Simulation summary

[r2SCAN+rVV10 shifted to the HSE06 gap] rhombohedral K4Ac3NpS8 [R-3m, no. 166]: calculated absorption onset relative to the band gap = 0.11 eV, photon energy at which the direct absorption coefficient reaches 10 μm⁻¹ = 4.41 eV, α_dir(589 nm) = 0.00 per μm, ideal solar cell efficiency η (thickness L = 0.5 μm, direct absorption) = 14.5 %
[r2SCAN+rVV10 shifted to the HSE06 gap] β-dipotassium ditelluride: calculated absorption onset relative to the band gap = 0.03 eV, photon energy at which the direct absorption coefficient reaches 10 μm⁻¹ = 2.49 eV, α_dir(589 nm) = 3.5 per μm, ideal solar cell efficiency η (thickness L = 0.5 μm, direct absorption) = 29.9 %
[r2SCAN shifted to the HSE06 gap] KAuP2 [C2/c]: calculated absorption onset relative to the band gap = 0.77 eV, photon energy at which the direct absorption coefficient reaches 10 μm⁻¹ = 2.74 eV, α_dir(589 nm) = 3.4 per μm, ideal solar cell efficiency η (thickness L = 0.5 μm, direct absorption) = 12.3 %
[r2SCAN+U shifted to the HSE06 gap] tetragonal TiVO4 [I41md, no. 109]: calculated absorption onset relative to the band gap = 0.16 eV, photon energy at which the direct absorption coefficient reaches 10 μm⁻¹ = 3.68 eV, α_dir(589 nm) = 0.00 per μm, ideal solar cell efficiency η (thickness L = 0.5 μm, direct absorption) = 14.1 %
[r2SCAN+rVV10 shifted to the HSE06 gap] Fr3KPo2 [P-4m2]: calculated absorption onset relative to the band gap = 0.58 eV, photon energy at which the direct absorption coefficient reaches 10 μm⁻¹ = 2.95 eV, α_dir(589 nm) = 0.074 per μm, ideal solar cell efficiency η (thickness L = 0.5 μm, direct absorption) = 13.1 %
[r2SCAN+rVV10 shifted to the HSE06 gap] monoclinic K3Sc2AlSe6 [C2/m, no. 12]: calculated absorption onset relative to the band gap = 0.46 eV, photon energy at which the direct absorption coefficient reaches 10 μm⁻¹ = 3.08 eV, α_dir(589 nm) = 0.00 per μm, ideal solar cell efficiency η (thickness L = 0.5 μm, direct absorption) = 7.2 %
[r2SCAN+rVV10 shifted to the HSE06 gap] Ca11GaSb9 [Iba2]: calculated absorption onset relative to the band gap = 0.18 eV, photon energy at which the direct absorption coefficient reaches 10 μm⁻¹ = 1.83 eV, α_dir(589 nm) = 28 per μm, ideal solar cell efficiency η (thickness L = 0.5 μm, direct absorption) = 28.3 %
[r2SCAN+rVV10 shifted to the HSE06 gap] orthorhombic Cs2OsCl2F4 [Fmmm, no. 69]: calculated absorption onset relative to the band gap = 1.34 eV, photon energy at which the direct absorption coefficient reaches 10 μm⁻¹ = 3.36 eV, α_dir(589 nm) = 0.0082 per μm, ideal solar cell efficiency η (thickness L = 0.5 μm, direct absorption) = 0.8 %